Computed values

ZnIr3YCa in R3m
functional: r2SCAN meta-GGA
crystallographic density D_x: 12.08 g/cm^3
signed distance to the hull of all other phases (positive above): 49 meV/atom
cohesive energy: 5.47 eV/atom
DOS at E_F: 0.60 per eV per atom